DFT results

Formula  Space group  Functional  Result
PbTa3(PO4)6  R3  r2SCAN  volume of the conventional unit cell (hexagonal axes) 1475 Å³; number of atoms in the cell 102; volume per atom 14.46 Å³
Pb2Si3C2Ge3  R3m  PET-MAD-S 1.6 (machine-learned potential)  volume of the conventional unit cell (hexagonal axes, 30 atoms) 596.1 Å³; volume per atom 19.87 Å³
TaNb3Mo2C3  P3m1  PBEsol  volume of the conventional unit cell 119.2 Å³; number of atoms in the cell 9
BaRu2Sb2  I4/mmm  PET-OMat-S (machine-learned potential)  volume of the conventional unit cell 251.5 Å³; number of formula units Z 2
Cl2F4Rb2Ti  C2/m  LDA  volume of the conventional unit cell (18 atoms) 341.5 Å³
In3P2Sb  Pm  PET-OMat-S (machine-learned potential)  volume of the conventional unit cell 354.5 Å³; number of formula units Z 2; volume per atom 29.54 Å³
AgAuIn2Pd2  Cm  r2SCAN  volume of the conventional unit cell 210.6 Å³; number of atoms in the cell 12; volume per atom 17.55 Å³
LiNbOsPb  F-43m  LDA  volume of the conventional unit cell 257.3 Å³; number of formula units Z 4
Cu2La2SeTe3  P-1  r2SCAN  volume of the conventional unit cell (16 atoms) 429.0 Å³; volume per atom 26.81 Å³
Hf2Co  I4/mcm  PBEsol  volume of the conventional unit cell 208.0 Å³; number of formula units Z 4
TiVO4  Cmmm  PBEsol  volume of the conventional unit cell 120.5 Å³; number of formula units Z 2; volume per atom 10.04 Å³
Ir2Ru3Sc8  Pm-3m  PBE  volume of the conventional unit cell 260.7 Å³; number of atoms in the cell 13; volume per atom 20.05 Å³
CoMnN4Si2  P2221  r2SCAN  volume of the conventional unit cell 164.5 Å³; number of formula units Z 2
FeMnNi2  Imm2  PBEsol  volume of the conventional unit cell (Z = 2) 85.03 Å³; volume per atom 10.63 Å³
CdS2Se2Zn3  Amm2  LDA  volume of the conventional unit cell 339.3 Å³; number of formula units Z 2; volume per atom 21.21 Å³
rock-salt thallium chloride  -  AM05  volume of the conventional unit cell (Z = 4) 266.6 Å³